First-principles data

r²SCAN predicts that Ba8 Cu12 O25 Y4 in Pmmm, #47 has a states at Fermi level of 0.20 per eV per atom.